Computed values

r2SCAN+U+rVV10 run on K2CrCl4 in P4/mmm finished: unit-cell volume = 202.0 Å³, number of atoms in the cell = 7, volume per atom = 28.86 Å³
WC run on Na2Ag2TiS4 in C222, No. 21 finished: unit-cell volume = 409.6 Å³, number of formula units Z = 2, volume per atom = 22.76 Å³
r2SCAN meta-GGA run on Ag2CdPbO4 in P2/m, No. 10 finished: unit-cell volume = 112.6 Å³, number of formula units Z = 1
r2SCAN+rVV10 run on K3BS3 in P21/c finished: unit-cell volume = 707.8 Å³, number of atoms in the cell = 28
r2SCAN meta-GGA run on ZrPdCuSn in F-43m finished: unit-cell volume (16 atoms) = 275.7 Å³, volume per atom = 17.23 Å³
r2SCAN+rVV10 run on Sn2CrTe6 in C2/m finished: unit-cell volume = 532.3 Å³, number of formula units Z = 2
r2SCAN meta-GGA run on high cristobalite (silica) finished: unit-cell volume = 405.6 Å³, number of atoms in the cell = 24
r2SCAN meta-GGA run on ThCN in C2/m, No. 12 finished: unit-cell volume (Z = 4) = 203.5 Å³
DFT-LDA run on half-Heusler VCoSn finished: unit-cell volume (Z = 4) = 183.0 Å³
DFT (PBEsol) run on NaInS2 in P-3m1, No. 164 finished: unit-cell volume = 83.32 Å³, number of formula units Z = 1, volume per atom = 20.83 Å³
PET-OMAD-S (machine-learned potential) run on Ga4AlP5 in I-4, No. 82 finished: unit-cell volume = 403.6 Å³, number of formula units Z = 2, volume per atom = 20.18 Å³
DFT (PBEsol) run on ε-hafnium dihydride finished: unit-cell volume (Z = 2) = 51.00 Å³
DFT (PBE) run on Mg3CdZn2S6 in Pm, No. 6 finished: unit-cell volume (Z = 1) = 270.8 Å³, volume per atom = 22.57 Å³
rVV10 run on ZrSiO4 in I41/amd finished: unit-cell volume = 270.7 Å³, number of formula units Z = 4, volume per atom = 11.28 Å³
SOGGA run on Au2ZnGe in Fm-3m, No. 225 finished: unit-cell volume (16 atoms) = 262.5 Å³, volume per atom = 16.41 Å³
PET-OMAD-S (machine-learned potential) run on GaBAs2 in P-4m2, No. 115 finished: unit-cell volume (4 atoms) = 71.22 Å³, volume per atom = 17.81 Å³
r2SCAN+U run on Ba3Np2PuO9 in P-3m1 finished: unit-cell volume (Z = 1) = 261.6 Å³
r2SCAN+rVV10 run on CsSr2Bi in R-3m, No. 166 finished: unit-cell volume (hexagonal axes) = 770.8 Å³, number of atoms in the cell = 12
r2SCAN meta-GGA run on Hf3Au2CuAl3 in P-62m, No. 189 finished: unit-cell volume (Z = 1) = 157.6 Å³
MACE-MPA-0+D3(BJ) (machine-learned potential) run on InAl2As3 in C222, No. 21 finished: unit-cell volume = 587.8 Å³, number of formula units Z = 4
r2SCAN+rVV10 run on SnGeTeS in R3m, No. 160 finished: unit-cell volume (hexagonal axes) = 316.0 Å³, number of atoms in the cell = 12
DFT (PBEsol) run on Ag3Pb3AuSb in Pmm2, No. 25 finished: unit-cell volume (8 atoms) = 190.1 Å³
DFT (PBEsol) run on SrAl2ZrO6 in R32, No. 155 finished: unit-cell volume (hexagonal axes, Z = 3) = 307.1 Å³, volume per atom = 10.24 Å³
DFT (PBEsol) run on L21 Ru2TiSn finished: unit-cell volume (16 atoms) = 240.8 Å³, volume per atom = 15.05 Å³
r2SCAN meta-GGA run on ZrV6Mn2 in C2/m, No. 12 finished: unit-cell volume (18 atoms) = 242.7 Å³, volume per atom = 13.48 Å³
r2SCAN-L run on MgGe2 in R-3m finished: unit-cell volume (hexagonal axes, 9 atoms) = 186.6 Å³
r2SCAN+rVV10 run on Cs4TeO5 in I4, No. 79 finished: unit-cell volume (20 atoms) = 459.0 Å³
DFT-LDA run on Nb3TaO8 in Cmmm, No. 65 finished: unit-cell volume = 274.9 Å³, number of formula units Z = 2
HSE06 hybrid DFT run on AuCuIn2Se4 in I-4 finished: unit-cell volume = 417.0 Å³, number of formula units Z = 2
DFT (PBEsol) run on MnFe3Pb4 in R3, No. 146 finished: unit-cell volume (hexagonal axes) = 450.2 Å³, number of formula units Z = 3
PET-MAD-S 1.6 (machine-learned potential) run on RbGaF4 in I-4m2, No. 119 finished: unit-cell volume (12 atoms) = 208.6 Å³
HSE06+D3 run on IrSn2 in Fm-3m, No. 225 finished: unit-cell volume (Z = 4) = 245.6 Å³